TiTa2Nb2B6 (Cmmm) by r2SCAN meta-GGA => Ti 3d contribution to N(EF) in states per eV per Ti atom 0.42, Ta 5d contribution to N(EF) in states per eV per Ta atom 0.33, Nb 4d contribution to N(EF) in states per eV per Nb atom 0.39, B 2p contribution to N(EF) in states per eV per B atom 0.047
rhombohedral Fe₆NiPt₁₂ (R-3) by r2SCAN meta-GGA => Fe 3d contribution to N(EF) in states per eV per Fe atom 0.99, Ni 3d contribution to N(EF) in states per eV per Ni atom 1.62, Pt 5d contribution to N(EF) in states per eV per Pt atom 0.43
monoclinic La₆RuTe₅ (C2/m) by r2SCAN+rVV10 => La 5d contribution to N(EF) in states per eV per La atom 0.66, La 4f contribution to N(EF) in states per eV per La atom 0.090, Ru 4d contribution to N(EF) in states per eV per Ru atom 0.33, Te 5s contribution to N(EF) in states per eV per Te atom 0.002, Te 5p contribution to N(EF) in states per eV per Te atom 0.058
trigonal Ti₃P₂S₈ (P-3m1) by r2SCAN+rVV10 => Ti 3d contribution to N(EF) in states per eV per Ti atom 1.03, P 3p contribution to N(EF) in states per eV per P atom 0.14, S 3p contribution to N(EF) in states per eV per S atom 0.051
cubic Y₆Pt₁₃Al₄ (Im-3m) by r2SCAN meta-GGA => Y 4d contribution to N(EF) in states per eV per Y atom 0.40, Pt 5d contribution to N(EF) in states per eV per Pt atom 0.093, Al 3p contribution to N(EF) in states per eV per Al atom 0.25
monoclinic La₅AuS₄ (C2/m) by r2SCAN+rVV10 => La 5d contribution to N(EF) in states per eV per La atom 0.97, La 4f contribution to N(EF) in states per eV per La atom 0.16, Au 5d contribution to N(EF) in states per eV per Au atom 0.085, S 3p contribution to N(EF) in states per eV per S atom 0.086
CaLaAuGa (F-43m) by r2SCAN meta-GGA => Ca 3d contribution to N(EF) in states per eV per Ca atom 0.34, La 5d contribution to N(EF) in states per eV per La atom 0.72, La 4f contribution to N(EF) in states per eV per La atom 0.12, Au 5d contribution to N(EF) in states per eV per Au atom 0.14, Ga 4s contribution to N(EF) in states per eV per Ga atom 0.030, Ga 4p contribution to N(EF) in states per eV per Ga atom 1.10
Y2Sc3Pt4 (P21/c) by r2SCAN meta-GGA => Y 4d contribution to N(EF) in states per eV per Y atom 0.74, Sc 3d contribution to N(EF) in states per eV per Sc atom 0.80, Pt 5d contribution to N(EF) in states per eV per Pt atom 0.12
tetragonal RhCu₆Au (P4/mmm) by r2SCAN meta-GGA => Rh 4d contribution to N(EF) in states per eV per Rh atom 1.00, Cu 3d contribution to N(EF) in states per eV per Cu atom 0.18, Au 5d contribution to N(EF) in states per eV per Au atom 0.054
Y2Au3GaAl4 (P-4m2) by r2SCAN meta-GGA => Y 4d contribution to N(EF) in states per eV per Y atom 0.66, Au 5d contribution to N(EF) in states per eV per Au atom 0.073, Ga 4s contribution to N(EF) in states per eV per Ga atom 0.040, Ga 4p contribution to N(EF) in states per eV per Ga atom 0.22, Al 3p contribution to N(EF) in states per eV per Al atom 0.25
CoRh5Ir2 (I4/mmm) by r2SCAN meta-GGA => Co 3d contribution to N(EF) in states per eV per Co atom 1.11, Rh 4d contribution to N(EF) in states per eV per Rh atom 0.91, Ir 5d contribution to N(EF) in states per eV per Ir atom 0.97
Rb3Pu2ZrSe6 (C2/m) by r2SCAN+rVV10 => Pu 6d contribution to N(EF) in states per eV per Pu atom 0.20, Pu 5f contribution to N(EF) in states per eV per Pu atom 1.86, Zr 4d contribution to N(EF) in states per eV per Zr atom 1.25, Se 4p contribution to N(EF) in states per eV per Se atom 0.041